formula; symmetry; functional; interstitial H migration barrier along the lowest-energy path [eV]
CaGd₂O₄; #227; r2SCAN (on a learned potential's structures, which DFT didn't relax again where its forces were small, with any size correction from that potential's own relaxations); 0.55